Simulation summary

| Compound | Space group | System | Theory | Remark | ΔE_sub [eV] |
|---|---|---|---|---|---|
| Sn₄S₅SeTe₂ | No. 6 | Br(S) (site 5 of 5), site fraction 1/10 | HSE06+D3(BJ) | - | -0.11 |
| GaI₂ | No. 5 | Br(I) (site 2 of 2), site fraction 1/16 | PET-OMAD-S (machine-learned potential) | - | -0.42 |
| LaYAuZn | No. 216 | Cu(Au), site fraction 1/8 | HSE06 hybrid DFT | - | 1.25 |
| K₂ScBiTe₄ | No. 10 | As(Te) (next to 2 Bi, 3 K and 1 Sc), site fraction 1/16 | DFT-LDA | doubtful: it includes the strain energy of another functional's geometry | 1.55 |
| Ti₃IrCo₂ | No. 164 | Ni(Co) (site 2 of 3), site fraction 1/12 | DFT (PBEsol) | - | 0.00 |
| FePt₂Cu | No. 47 | Mn(Fe), site fraction 1/8 | MACE-MPA-0 (machine-learned potential) | - | -0.60 |
| Nb₂FeB₂ | No. 127 | Ni(Fe), site fraction 1/6 | DFT (PBEsol) | - | 0.13 |
| ordered LaIn₀.₂Al₀.₈ | No. 123 | Zn(Al) (site 2 of 2), site fraction 1/16 | r2SCAN meta-GGA | - | 0.04 |
| La₂AgCu₃As₄ | No. 21 | Ge(As) (site 2 of 3), site fraction 1/12 | HSE06 hybrid DFT | doubtful: it includes the strain energy of another functional's geometry | 0.31 |
| L21 Co₂FeAl | - | Sn(Al), site fraction 1/8 | r2SCAN+rVV10 | - | 1.31 |
| KIO3 | R3c | Cd substituting for K, 1 in 6 | rSCAN | doubtful: it includes the strain energy of another functional's geometry | 3.68 |
| ZnTiN₂ | No. 122 | P(N), site fraction 1/16 | vdW-DF2 | doubtful: it includes the strain energy of another functional's geometry | 2.28 |
| B2 IrAl | No. 221 | Pd(Al), site fraction 1/16 | HSE06 hybrid DFT | - | 2.38 |
| cinnabar-type HgSe | - | Ni(Hg), site fraction 1/12 | r2SCAN meta-GGA | doubtful: it includes the strain energy of another functional's geometry | 1.06 |
| TaWMo₂Se₈ | No. 8 | Bi(Mo) (site 1 of 2), site fraction 1/4 | DFT-LDA | doubtful: it includes the strain energy of another functional's geometry | 4.71 |
| MgCu2-type LaAl₂ | - | Ga(Al), site fraction 1/16 | r2SCAN meta-GGA | - | -0.17 |
| BaSnZnSb₂ | No. 9 | Se(Sb) (8-fold site), site fraction 1/12 | optPBE-vdW | doubtful: it includes the strain energy of another functional's geometry | -0.65 |
| BaVO₂H | No. 47 | F(O), site fraction 1/12 | HSE06 hybrid DFT | doubtful: it includes the strain energy of another functional's geometry | -0.34 |
| RuCuAl₂ | No. 225 | Cd(Al), site fraction 1/16 | SOGGA | - | 1.64 |
| Hf8C4N3 | C2/m | Nb substituting for Hf (next to 4 C and 1 N), 1 in 16 | r2SCAN+SOC | doubtful: it includes the strain energy of another functional's geometry | 0.70 |
| In₂CrAlO₆ | No. 146 | Si(Al), site fraction 1/4 | r2SCAN+rVV10 | - | 2.78 |
| TiSn₃S₄Te₄ | No. 12 | Cl(S), site fraction 1/12 | r2SCAN+SOC | doubtful: it includes the strain energy of another functional's geometry | -1.01 |
| L12 AuCu₃ | - | Ca(Au), site fraction 1/8 | rev-vdW-DF2 | doubtful: it includes the strain energy of another functional's geometry | 0.71 |
| half-Heusler ScRhTe | - | Pt(Rh), site fraction 1/8 | AM05 | - | 0.73 |
| alpha-NbPd₃ | - | Zn(Pd) (site 2 of 2), site fraction 1/27 | DFT (PBEsol) | - | 0.38 |
| Au₃In₄Sn₂ | No. 156 | Sb(Sn) (site 1 of 2), site fraction 1/8 | r2SCAN meta-GGA | doubtful | 0.32 |
| Rb₂TeCl₂Br₄ | No. 87 | Al(Te), site fraction 1/4 | HSE06 hybrid DFT | doubtful | -2.48 |
| alpha-Si₃N₄ | No. 159 | Pd(Si) (site 1 of 2), site fraction 1/12 | PET-OMat-S (machine-learned potential) | - | 7.81 |
| Al₂BP₂As | No. 156 | Si(As) (next to 4 Al), site fraction 1/8 | DFT (PBEsol) | - | 1.55 |
| SrIr₂Ge₂ | No. 139 | Pt(Ir), site fraction 1/10 | optB88-vdW | doubtful: it includes the strain energy of another functional's geometry | -0.25 |
| BaW₄O₁₂ | No. 229 | Mo(W), site fraction 1/8 | r2SCAN+SOC | - | 0.74 |
| keatite (SiO₂) | - | Ga(Si) (site 1 of 2), site fraction 1/12 | AM05 | doubtful: it includes the strain energy of another functional's geometry | 5.25 |